First-principles data

According to r2SCAN meta-GGA, MgAlCm3S7 [#173] has an E_hull of 4 meV atom⁻¹, an atomization energy per atom of 5.08 eV/atom, a ρ of 6.47 g cm⁻³, a net magnetic moment of 0.00 μB per formula unit and a ΔH_f (incl. SOC) of -1.952 eV/atom. According to r²SCAN shifted to the HSE06 gap, LiHfPdIn [#216] has a long-wavelength index of refraction of 4.33, an electronic contribution to the dielectric constant of 18.7, a refractive index at a wavelength of 589 nm of 4.63, a direct absorption onset at α = 1 μm⁻¹ of 1.60 eV, a computed optical absorption onset relative to E_g of 0.82 eV and a direct absorption onset at α = 10 μm⁻¹ of 1.61 eV. According to DFT (PBEsol), AuAlS2 [#194] has a directionally averaged hole effective mass (harmonic mean) of 0.608 m_e, a G_VRH of 31.32 GPa, a polycrystalline Young's modulus (Hill) of 83.81 GPa, a C11 of 112.9 GPa and a C12 of 39.63 GPa. At the r2SCAN meta-GGA level, NdOsO4 [Pna21] shows a Pugh ratio (K/G) of 2.36, a speed of longitudinal sound waves of 5.71 km s⁻¹, a transverse acoustic velocity of 2.97 km s⁻¹, a Debye sound velocity v_D of 3.33 km s⁻¹, a Debye temperature (Θ_D) of 422 K and a κ_min of 1.2 W m⁻¹ K⁻¹. According to r2SCAN meta-GGA, MgIrZnSi [#186] has an unscreened plasma energy of the conduction electrons of 5.43 eV, a smallest principal value of unscreened ħω_p of 1.76 eV, a lowest plasmon frequency of 18.03 eV, a total solar absorptance of an opaque surface of 49 % and a hyperbolic window width of 0.61 eV. According to MACE-MPA-0 (machine-learned potential), Pb4SnSe2Te3 [#160] ((0001) biaxial strain, ε = -4.5%) has a V/N of 31 A^3/atom. According to r2SCAN meta-GGA, PrNiGe2 [#63] (remark: metallic, and in good metals electrons carry most of the heat) has a κ_el at room temperature from the Wiedemann–Franz relation of 31 W m⁻¹ K⁻¹, a Pugh ratio (K/G) of 1.89, a speed of longitudinal sound waves of 4.84 km s⁻¹, a transverse acoustic velocity of 2.70 km s⁻¹, a Debye sound velocity v_D of 3.00 km s⁻¹, a Debye temperature (Θ_D) of 336 K and a κ_min of 0.80 W m⁻¹ K⁻¹. At the MS0 level, N substituting for S (site 6 of 8) in TiSn3S8 [P3m1] (1 in 24) shows a total spin moment m_s of the cell of 1 μB and a maximum spin magnetic moment on a single atom of 0.561 μB. According to PBEsol+DMFT at 600 K with a fixed double counting, Ti8MnPd3In4 [P4/mmm] (double counting: fixed, bands: pbesol, kelvin: 600) has a minimum of the magnetic-ion character at the VBM and at the CBM (DMFT, 0 if gapless or if the gap is set by a wide band) of 0.00 %. At the r2SCAN meta-GGA level, BaPd2Sn2 [#12] shows an abs. cross section per particle volume (small sphere in water, 400–700 nm) of 28 μm²/μm³ and an abs. cross section per particle volume (small sphere in water, 700–1350 nm) of 7.1 μm²/μm³. At the r2SCAN meta-GGA level, TiTa2Ir3 [#65] shows a V/N of 16 A^3/atom. At the DD-RSH-CAM level, okayamalite (Ca2SiB2O7) shows a computed E_g^dir − E_g (DD-RSH-CAM) of 0.14 eV.